First-principles data

We ran r²SCAN+rVV10 on CaGeI$_4$ in No. 12 and found that its cell volume V (Z = 2) is 455.0 Å³.
When TiMgO$_3$ in No. 12 is calculated with rigid-ion Morse (force field) (remark: doubtful: it relaxed to a cell whose proportions differ from the given one's by over 8%), the conventional cell volume is 231.0 Å³, the number of atoms in the cell is 20 and the volume per atom is 11.55 Å³.
When YHoCe$_2$N$_4$ in No. 10 is calculated with DFT (r2SCAN), the cell volume V is 123.2 Å³ and the number of formula units Z is 1.
We ran PET-OMat-S (machine-learned potential) on ordered Cd$_{0.6}$Hg$_{0.4}$Te in No. 44 and found that its cell volume V is 732.7 Å³, its number of atoms in the cell is 20 and its volume per atom is 36.63 Å³.